Computed values

Formula; Symmetry; System; Functional; Result
monoclinic RhCoBi2O6; P21/c, monoclinic; -; r2SCAN+U; "Co local moment 2.55 μ_B; Rh local moment -0.30 μ_B"
monoclinic Ac2NI3; C2/m, monoclinic; -; r2SCAN+rVV10; "distance between the nearest actinium and nitrogen atoms 2.47 angstrom; distance between the nearest actinium and iodine atoms 3.35 angstrom"
monoclinic MgBaB2O5; P21/c, monoclinic; -; r²SCAN; "B/G 2.45; longitudinal acoustic velocity 5.37 km s⁻¹; shear sound velocity 2.76 km s⁻¹; average speed of sound 3.09 km s⁻¹; Debye temperature θ_D 398 K; lower limit of lattice thermal conductivity 1.1 W/(m·K)"
monoclinic BaThP2O8; C2/c, monoclinic; temp. 600 K; r²SCAN; "intragrain lattice thermal conductivity along a for a grain size of 100 nm 0.69 W/(m·K); single-grain lattice thermal conductivity κ_l (b axis, 100 nm grain) 1.1 W/(m·K); phonon thermal conductivity in the c direction inside one 100 nm grain 0.96 W/(m·K)"
cubic NaRb2SbCl6; Fm-3m, cubic; -; HSE06; "calculated smallest direct gap 4.09 eV; calculated E_g^SOC 3.80 eV; calculated min. direct gap (incl. SOC) 4.00 eV"
NaLiBe2As2; P-3m1; on the lattice of NaLiBe2P2; HSE12s; calculated E_g 1.83 eV
LuPt3B; P4mm; -; r²SCAN; ρλ figure of merit for c-axis transport 18.60 10⁻¹⁶ Ω m²
orthorhombic AuGe2; Pnnm, orthorhombic; -; r²SCAN; compression modulus 84 GPa